Calculated properties

Crystal, Symmetry, Functional, Result
orthorhombic Al2 Se4 Sr1, #66, r²SCAN+rVV10, electron density of states mass 0.66 m_e; effective density of conduction states at 300 K 1.4e+19 per cm³; distance to the next conduction band 0.03 eV; hole mass 0.85 m_e; hole density of states mass 2.1 m_e; effective density of valence states at 300 K 7.7e+19 per cm³
monoclinic Cu2 H3 Na1 O10 S2, #12, r²SCAN, electron density of states mass 19 m_e; effective density of conduction states at 300 K 2.1e+21 per cm³; distance to the next conduction band of its spin 3.49 eV; hole mass 9.7 m_e; hole density of states mass 9.1 m_e; effective density of valence states at 300 K 6.9e+20 per cm³
C14H12Ag2N8S2, Aea2, r²SCAN+rVV10, electron density of states mass 4.7 m_e; effective density of conduction states at 300 K 2.5e+20 per cm³; distance to the next conduction band 0.07 eV; hole mass 3.1 m_e; hole density of states mass 4.2 m_e; effective density of valence states at 300 K 2.2e+20 per cm³
monoclinic C12H4Br4O2, #14, r²SCAN+rVV10, electron density of states mass 6.7 m_e; effective density of conduction states at 300 K 4.4e+20 per cm³; distance to the next conduction band 0.00 eV; hole mass 2.7 m_e; hole density of states mass 4.1 m_e; effective density of valence states at 300 K 2.1e+20 per cm³
monoclinic Cs2 I6 Li1 V1, #12, r²SCAN+U+rVV10, electron density of states mass 13 m_e; effective density of conduction states at 300 K 1.2e+21 per cm³; distance to the next conduction band of its spin 0.99 eV; hole mass 1.0 m_e; hole density of states mass 0.98 m_e; effective density of valence states at 300 K 2.4e+19 per cm³
monoclinic Ca1 Sc2 Te4, #10, r²SCAN+rVV10, electron density of states mass 0.74 m_e; effective density of conduction states at 300 K 1.6e+19 per cm³; distance to the next conduction band 0.13 eV; hole mass 0.34 m_e; hole density of states mass 0.42 m_e; effective density of valence states at 300 K 6.9e+18 per cm³
Cu3FeO6, Cmmm, r²SCAN+U, electron density of states mass 1.3 m_e; effective density of conduction states at 300 K 3.9e+19 per cm³; distance to the next conduction band of its spin 0.04 eV; hole mass 1.8 m_e; hole density of states mass 2.4 m_e; effective density of valence states at 300 K 9.5e+19 per cm³
cubic Au3 Se4 Ta1, #215, r²SCAN+rVV10, electron density of states mass 0.20 m_e; effective density of conduction states at 300 K 2.2e+18 per cm³; distance to the next conduction band 1.30 eV; hole mass 0.58 m_e; hole density of states mass 1.2 m_e; effective density of valence states at 300 K 3.5e+19 per cm³
Tl2Ti(IO3)6, R-3, r²SCAN, electron density of states mass 8.0 m_e; effective density of conduction states at 300 K 5.7e+20 per cm³; distance to the next conduction band 0.00 eV; hole mass 3.9 m_e; hole density of states mass 6.8 m_e; effective density of valence states at 300 K 4.4e+20 per cm³
monoclinic cesium sodium hexacyanoferrate(III) (Cs2NaFe(CN)6), #14, r²SCAN, electron density of states mass 8.7 m_e; effective density of conduction states at 300 K 6.5e+20 per cm³; distance to the next conduction band of its spin 0.00 eV; distance to the conduction bottom of the other spin 3.21 eV; hole mass 18 m_e; hole density of states mass 9.3 m_e
Cs3Na2SnP3, Cmce, r²SCAN+rVV10, electron density of states mass 0.86 m_e; effective density of conduction states at 300 K 2e+19 per cm³; distance to the next conduction band 0.00 eV; hole mass 2.9 m_e; hole density of states mass 5.9 m_e; effective density of valence states at 300 K 3.6e+20 per cm³
monoclinic La2 N6 Pa1 Pu1, #14, r²SCAN, electron density of states mass 3.5 m_e; effective density of conduction states at 300 K 1.6e+20 per cm³; distance to the next conduction band of its spin 0.07 eV; hole mass 1.6 m_e; hole density of states mass 3.0 m_e; effective density of valence states at 300 K 1.3e+20 per cm³